First-principles data

r2SCAN+U run on F4H2Mn [Fdd2] finished: conventional cell volume (56 atoms) = 620.5 Å³
r2SCAN run on Sc2W3O12 [R32] finished: conventional cell volume (hexagonal axes) = 953.7 Å³, number of atoms in the cell = 51
r2SCAN+rVV10 run on Ta6ReAu [Pm-3] finished: conventional cell volume (Z = 1) = 138.0 Å³
PBEsol run on CaK2O7Ta2 [I4/mmm] finished: conventional cell volume (Z = 2) = 338.3 Å³
HSE06 run on Cr2O [P-3m1] (remark: not the ground state; doubtful) finished: conventional cell volume = 27.91 Å³, number of formula units Z = 1
r2SCAN+U run on F6LuMn [I4/mmm] finished: conventional cell volume (Z = 2) = 267.8 Å³
PET-OMat-S (machine-learned potential) run on PbZn4SeTe4 [R3m] finished: conventional cell volume (hexagonal axes) = 935.7 Å³, number of atoms in the cell = 30, volume per atom = 31.19 Å³
r2SCAN+rVV10 run on K3Sb3Sn [Cm] finished: conventional cell volume = 521.9 Å³, number of formula units Z = 2
r2SCAN run on LiC2 [P6/mmm] finished: conventional cell volume (3 atoms) = 20.07 Å³
SevenNet-0 (machine-learned potential) run on HfMo2Si8Ti [P2] finished: conventional cell volume (12 atoms) = 173.2 Å³, volume per atom = 14.44 Å³
r2SCAN run on Mg5Pd8Pt11 [P4/mmm] finished: conventional cell volume (Z = 1) = 363.8 Å³
r2SCAN+rVV10 run on Ca3LaGaSb4 [P21/c] finished: conventional cell volume = 2224 Å³, number of formula units Z = 8
rev-vdW-DF2 run on CaCl4Pb [C2/m] finished: conventional cell volume (Z = 2) = 350.2 Å³
r2SCAN+rVV10 run on MgZnS2 [I-42d] finished: conventional cell volume = 334.4 Å³, number of atoms in the cell = 16, volume per atom = 20.90 Å³
r2SCAN-L run on MoPd3Ti4 [P4/mmm] finished: conventional cell volume = 126.5 Å³, number of atoms in the cell = 8, volume per atom = 15.82 Å³
PBEsol run on CGeNbSn [Pmm2] finished: conventional cell volume = 77.09 Å³, number of atoms in the cell = 4
HSE06 run on BiNaS2 [R-3m] finished: conventional cell volume (hexagonal axes, Z = 3) = 286.7 Å³
r2SCAN run on Ag2Au2Sn [C2/c] finished: conventional cell volume (Z = 4) = 371.5 Å³, volume per atom = 18.57 Å³
r2SCAN+rVV10 run on CsI3Sn [P4/mbm] finished: conventional cell volume (Z = 2) = 459.1 Å³
optB88-vdW run on Na7O6Ta [R3] finished: conventional cell volume (hexagonal axes) = 558.3 Å³, number of atoms in the cell = 42
r2SCAN run on N2Np [Fm-3m] finished: conventional cell volume = 142.8 Å³, number of atoms in the cell = 12
PET-OMat-S (machine-learned potential) run on Co2STe [P-4m2] finished: conventional cell volume (4 atoms) = 72.23 Å³
PET-MAD-S 1.6 (machine-learned potential) run on N3ScV2 [Immm] finished: conventional cell volume = 112.8 Å³, number of atoms in the cell = 12, volume per atom = 9.403 Å³
PBE run on LaCo4B4 [P42/n] finished: conventional cell volume = 192.4 Å³, number of atoms in the cell = 18